Computed values

tetragonal CrFe4V5 in P4/mmm, No. 123; PBEsol+DMFT; Sommerfeld coefficient: 76.67 mJ/(mol K²)
monoclinic ordered BaMnRhAs1.5P0.5 in C2, No. 5; PBEsol+DMFT; Sommerfeld coefficient: 14.020 mJ/(mol K²)
orthorhombic Ba2Cu3S5 in Cmmm, No. 65, +3% (001) biaxial strain; PBEsol+DMFT; Sommerfeld coefficient: 9.99 mJ/(mol K²)
tetragonal Au2BCoMg in P4/mmm, No. 123; PBEsol+DMFT; Sommerfeld coefficient: 23.480 mJ/(mol K²)
infinite-layer CaCuO2, -1.6% (110) biaxial strain; PBEsol+DMFT; Sommerfeld coefficient: 3.672 mJ/(mol K²)
hexagonal AlPd3 in P6_3/mmc, No. 194; PBEsol+DMFT; Sommerfeld coefficient: 2.812 mJ/(mol K²)
tetragonal Ag2RuSc3 in P4/mmm, No. 123; PBEsol+DMFT; Sommerfeld coefficient: 10.188 mJ/(mol K²)
tetragonal B2CNi2Y in I4/mmm, No. 139, -2.4% (100) biaxial strain; PBEsol+DMFT; Sommerfeld coefficient: 6.204 mJ/(mol K²); vs experiment: unstrained B2CNi2Y (I4/mmm): Sommerfeld coefficient = 19.74 mJ/(mol K²) (single crystal, normal state, from 8 T data, relaxation calorimetry)
trigonal C5Si2TiV2 in P3m1, No. 156; PBEsol+DMFT; Sommerfeld coefficient: 12.71 mJ/(mol K²)
tetragonal Hf3Mo2Pd in P4/mmm, No. 123, in the Nb3Mo2Pd lattice; PBEsol+DMFT; Sommerfeld coefficient: 11.628 mJ/(mol K²)
tetragonal ordered Ge0.5Sn0.5TiC in I-4m2, No. 119; PBEsol+DMFT; Sommerfeld coefficient: 8.238 mJ/(mol K²)
tetragonal ordered VMn2Ge0.5Si0.5 in I4mm, No. 107; PBEsol+DMFT; Sommerfeld coefficient: 13.352 mJ/(mol K²)
tetragonal C2NTi6 in P4_2/mnm, No. 136; PBEsol+DMFT; Sommerfeld coefficient: 18.432 mJ/(mol K²)
Hf2NbN3 in Immm; PBEsol+DMFT; Sommerfeld coefficient: 4.470 mJ/(mol K²)
monoclinic AgAu3In2Pd6 in Cm, No. 8; PBEsol+DMFT; Sommerfeld coefficient: 6.97 mJ/(mol K²)
tetragonal Al2Co3 in P4/mmm, No. 123, +0.5% (001) biaxial strain; PBEsol+DMFT; Sommerfeld coefficient: 35.565 mJ/(mol K²)